Simulation summary

With r²SCAN, we obtain for K replacing Sr (12-fold site) in Mg5Sr2Si3 in Cmm2 (substituted fraction x = 1/6) a DOS near E_F (about ±0.4 eV) of 0.262 states/eV per atom.

With r²SCAN, we obtain for SnScKF6 in P3 a valence-band hole effective mass within the ab plane of 4.6 m_0 and a m_h* along c of 4.7 m_0.

With r²SCAN, we obtain for NaHSO4 in P21/c a phonon free energy at 50 K of 120 meV atom⁻¹, a phonon free energy at 100 K of 118 meV atom⁻¹, a phonon free energy at 200 K of 108 meV atom⁻¹, a phonon free energy at 298 K of 93 meV atom⁻¹, a phonon free energy at 600 K of 16 meV atom⁻¹ and a phonon free energy at 1000 K of -134 meV atom⁻¹.

Calculations on NiFeSi in P-62m with HSE06 yield a calculated E_g of 0.00 eV.

Calculations on CdTlKBr4 in P21/m with r2SCAN+rVV10 yield a ΔE_hull of 53 meV atom⁻¹, a cohesive energy of 2.76 eV atom⁻¹, a ρ_calc of 4.73 g/cc and a formation enthalpy with spin-orbit coupling of -1.225 eV atom⁻¹.

Calculations on a Ca vacancy in titanite-type AlCaSiO4F with r2SCAN with HSE06 band edges yield a no. of unpaired e⁻ (charge -1) of 1 and a no. of unpaired e⁻ (charge -2) of 0.00.

With r2SCAN+rVV10, we obtain for the Ni3Ge(110) (Pm-3m)/Sc2O3(110) (Ia-3) interface a shortest film–substrate distance of 1.86 Å and an interface dipole of 1.58 eV.

With r²SCAN, we obtain for Al16Ni7Hf6 in Fm-3m a bandgap calculated with spin–orbit coupling (SOC) of 0.00 eV.

With r²SCAN, we obtain for Aurivillius-phase SrBi2Ta2O9 in Cmc21 a Δa/a (%) per 1% ΔV/V of 0.53, an axial strain ε_b (%) at a volume strain of 1% of 0.17 and a percent c-axis strain at 1% volumetric strain of 0.29.

Calculations on Li3SbS3Te in R3m with r²SCAN yield a softest optical mode frequency at q = 0 (negative if unstable) of 58.71 1/cm, an average electronic part of the relative permittivity of 3.374, a long-wavelength index of refraction (isotropic average) of 1.837 and a signed birefringence (n_ε − n_ω) of 0.118.

Calculations on InHgKF6 in P-31c with r2SCAN + spin-orbit coupling yield a magnitude of the valence-band spin splitting of 0.00 meV, a linear-in-k valence-band spin-splitting parameter of 0.00 eV Å, a spin splitting of the conduction band of 0.00 meV and a spin-splitting coefficient α_CB of 0.00 eV Å.

Calculations on Mo2CaO4 in P-1 (temperature: 900, bands: hse06, carriers: electrons, doping: 19) with strained cells' levels (r2SCAN, without spin-orbit coupling) yield an electron DP constant of 1.7 eV.

Calculations on BeO6 in I-42d with r²SCAN yield a net magnetization of 0.00 Bohr magnetons per atom.

With HSE06, we obtain for ZrCdAc2O6 in P21/c a calculated E_g of 5.11 eV.

Calculations on the ordered Ga0.6Al0.4As(100) surface in I-4m2 (4.0 Å thick film) with r²SCAN yield a mean nearest-neighbor separation of 2.388 Å, a geometric slab thickness excluding atomic radii of 2.951 Å and a closest atom–atom distance of 2.383 Å.

With PET-OMat-S (machine-learned potential), we obtain for IrZrLiSi in F-43m a softest optical mode frequency at q = 0 (negative if unstable) of 185.2 1/cm, an average lattice thermal conductivity at 300 K of 8.973 W/(m K) and an isotopically pure lattice thermal conductivity κ_pure at 300 K, averaged over x, y and z of 9.187 W/(m K).